DFT results

Crystal	Space group	Case	Method	Seebeck coefficient at 300 K (doping 1e+18 per cm³) [μV/K]	Seebeck coefficient at 300 K (doping 1e+19 per cm³) [μV/K]	Seebeck coefficient at 300 K (doping 1e+20 per cm³) [μV/K]	Seebeck coefficient at 300 K (doping 1e+21 per cm³) [μV/K]
Y(NO3)3	P21/c	n-type conduction	HSE06 with spin–orbit coupling	-627	-429	-233	-57